| Compound | Space group | System | Functional | Remark | Result |
|---|---|---|---|---|---|
| trigonal Mg₂TeS | P3m1 | substitutional Dy impurity at the Mg site (DyMg), site 1a at 0 0 0 | r2SCAN+rVV10 with HSE06 band edges | further charges may be stable | unpaired electrons outside 4f shells (charge +1) 0.00; unpaired electrons outside 4f shells (charge 0) 1 |
| AlSnSbO6 | #163 | dysprosium replacing tin | r2SCAN with HSE06 band edges | further charges may be stable | unpaired electrons outside 4f shells (charge 0) 1; unpaired electrons outside 4f shells (charge -1) 0.00 |
| CaMg2N2 | P-3m1 | Nd on Ca's site | r2SCAN with HSE06 band edges | further charges may be stable | unpaired electrons outside 4f shells (charge +1) 0.00; unpaired electrons outside 4f shells (charge 0) 1 |